DFT results

When In2SeS2 (Pbcn) is calculated with PBEsol, the magnetic moment per formula unit is 0.00 μB.

When PtZnAg2S4 (P2/c) is calculated with r2SCAN+rVV10, the magnetic moment per formula unit is 0.00 μB.

When LiCdVO4 (P4322) is calculated with PBE+U, the magnetic moment per formula unit is 0.00 μB.

When Zr3N3TeF (Cmcm) is calculated with r2SCAN, the magnetic moment per formula unit is 0.00 μB.